Simulation summary

Task: estimate the vdW-DF3-opt1 result for Pb2SnBr6 (R-3m).
Answer: cell volume V (hexagonal axes) 914.3 Å³ and number of atoms in the cell 27

Q: What does SevenNet-0+D3(BJ) (machine-learned potential) give for InAlO3 (I4/mcm, no. 140)?
A: The cell volume V is 204.3 Å³ and the number of atoms in the cell is 20.

Task: estimate the r2SCAN meta-GGA result for TlSe (Fm-3m, no. 225).
Answer: cell volume V 217.7 Å³, number of formula units Z 4 and volume per atom 27.21 Å³

Task: estimate the r2SCAN+rVV10 result for CrPS4 (C2/m).
Answer: cell volume V (Z = 4) 484.0 Å³ and volume per atom 20.17 Å³

Task: estimate the PET-OMAD-S (machine-learned potential) result for AlB2-type MoB2.
Answer: cell volume V 25.89 Å³, number of formula units Z 1 and volume per atom 8.631 Å³

Task: estimate the r2SCAN meta-GGA result for Ti2TaCo6Ge3 (Immm, no. 71).
Answer: cell volume V (24 atoms) 300.0 Å³

Q: What does HSE06+D3(BJ) give for SnZrS2Te2 (Cm, no. 8)?
A: The cell volume V (12 atoms) is 312.9 Å³.

Task: estimate the HSE12s result for HfZn5 (Cmmm).
Answer: cell volume V (12 atoms) 194.0 Å³

Q: What does DFT (PBEsol) give for Ti5NbCu6 (Immm)?
A: The cell volume V (Z = 2) is 336.2 Å³ and the volume per atom is 14.01 Å³.

Task: estimate the r2SCAN+rVV10 result for Li2Pt(OH)6 (P-3, no. 147).
Answer: cell volume V (15 atoms) 108.9 Å³ and volume per atom 7.260 Å³

Task: estimate the DFT (PBEsol) result for MgHg3STe3 (Amm2, no. 38).
Answer: cell volume V (16 atoms) 509.7 Å³

Q: What does r2SCAN meta-GGA give for Mn2Ti3N5 (C2/m, no. 12)?
A: The cell volume V is 198.0 Å³ and the number of formula units Z is 2.